According to HSE06 hybrid DFT, Nb replacing Hf (Nb_Hf) in rutile HfO2 has a transition level above valence band (+1/0) of 3.40 eV, a transition level below conduction band (+1/0) of 2.24 eV, a transition level above valence band (0/-1) of 4.24 eV, a transition level below conduction band (0/-1) of 1.40 eV, a transition level above valence band (-1/-2) of 5.08 eV and a transition level below conduction band (-1/-2) of 0.56 eV.
According to HSE06 hybrid DFT, interstitial O in La2O2Te (I4/mmm) (remark: further charges may be stable) has a transition level above valence band (0/-2) of 1.30 eV and a transition level below conduction band (0/-2) of 1.48 eV.
Measurements on InSb (F-43m) find a defect level above the valence band of 9.1 meV, or 0.0091 eV (for Zn, acceptor, In site, far-infrared absorption) and a defect level above the valence band of 10 meV, or 0.01 eV (for Zn, acceptor). At the HSE06 hybrid DFT level, Zn replacing In (Zn_In) in zinc blende InSb (F-43m, cubic) shows a transition level above valence band (0/-1) of 0.02 eV and a transition level below conduction band (0/-1) of 0.35 eV.
At the HSE06 hybrid DFT level, Mn replacing Mg (Mn_Mg) in Br4Li2Mg (Cmmm, orthorhombic) shows a transition level above valence band (+2/+1) of 0.10 eV, a transition level below conduction band (+2/+1) of 5.71 eV, a transition level above valence band (+1/0) of 0.73 eV and a transition level below conduction band (+1/0) of 5.07 eV.
At the r2SCAN+rVV10 with HSE06 band edges level, Nd on K's site in KNdS2 (R-3m) (remark: further charges may be stable; 4f levels left out) shows a transition level above valence band (+2/+1) of 2.90 eV, a transition level below conduction band (+2/+1) of 0.23 eV, a transition level above valence band (+1/0) of 3.07 eV and a transition level below conduction band (+1/0) of 0.06 eV.
At the HSE06 hybrid DFT level, O on N's site in Mg4P6N12S (I-43m) shows a transition level above valence band (+1/-1) of 4.07 eV and a transition level below conduction band (+1/-1) of 2.28 eV.
According to r2SCAN meta-GGA, a beryllium–oxygen divacancy (Vac_Be–Vac_O) in wurtzite BeO (P63mc, hexagonal) (remark: v_Be–v_O(-4) is lower with its parts further apart; v_Be–v_O(-4) may not be converged) has a transition level above valence band (-2/-4) of 8.76 eV.
According to HSE06 hybrid DFT, a native Nb interstitial (Nb_i) in Nb2O14S3 (Pna21, orthorhombic) has a transition level above valence band (+5/+4) of 1.52 eV, a transition level below conduction band (+5/+4) of 3.23 eV, a transition level above valence band (+4/+3) of 2.24 eV, a transition level below conduction band (+4/+3) of 2.51 eV, a transition level above valence band (+3/+2) of 2.56 eV and a transition level below conduction band (+3/+2) of 2.19 eV.
According to r2SCAN with HSE06 band edges, a Se antisite on the Ga site (Se_Ga) in GaPS3Se (P1, triclinic) has a transition level above valence band (+1/0) of 0.99 eV, a transition level below conduction band (+1/0) of 2.15 eV, a transition level above valence band (0/-1) of 1.50 eV and a transition level below conduction band (0/-1) of 1.63 eV.
According to r2SCAN with HSE06 band edges, Ta replacing Zr (Ta_Zr) in FO4PZr (C2/c, monoclinic) has a transition level above valence band (+1/0) of 4.57 eV, a transition level below conduction band (+1/0) of 1.57 eV, a transition level above valence band (0/-1) of 5.69 eV and a transition level below conduction band (0/-1) of 0.45 eV.
At the HSE06 hybrid DFT level, C on O's site in Ba3Te2O9 (P63/mmc) (site 6h at 0.86 0.71 0.25) shows a transition level above valence band (+4/+2) of 1.76 eV, a transition level below conduction band (+4/+2) of 2.73 eV, a transition level above valence band (+2/+1) of 3.28 eV and a transition level below conduction band (+2/+1) of 1.21 eV.
According to HSE06 hybrid DFT, a Ta antisite on the Ga site (Ta_Ga) in wolframite-type GaO4Ta has a transition level above valence band (+2/+1) of 4.38 eV, a transition level below conduction band (+2/+1) of 0.80 eV, a transition level above valence band (+1/0) of 4.79 eV, a transition level below conduction band (+1/0) of 0.39 eV, a transition level above valence band (0/-1) of 5.04 eV and a transition level below conduction band (0/-1) of 0.14 eV.
According to PBE0, a defect pair of F replacing O and a F interstitial defect (F_O–F_i) in baddeleyite (O2Zr) (remark: F_O–F_i(+2) can rearrange into a lower defect; F_O–F_i can rearrange into a lower defect) has a transition level above valence band (+2/+1) of 0.80 eV.
At the r2SCAN+rVV10 with HSE06 band edges level, Tm on Cu's site in Cu3Ga3Te4Se2 (C2) (site 4c at 0.04 0 0.29) (remark: further charges may be stable; 4f levels left out) shows a transition level above valence band (+2/0) of 0.74 eV and a transition level below conduction band (+2/0) of 0.57 eV.
According to HSE06 hybrid DFT, an As vacancy defect (Vac_As) in AsCuSr (P63/mmc, hexagonal) (remark: further charges may be stable) has a transition level above valence band (+1/0) of 0.51 eV and a transition level below conduction band (+1/0) of 0.03 eV.
According to HSE06 hybrid DFT, Mo replacing vanadium (Mo_V) in N3Sr2V (C2/c, monoclinic) (remark: further charges may be stable) has a transition level above valence band (+1/0) of 2.34 eV and a transition level below conduction band (+1/0) of 0.19 eV.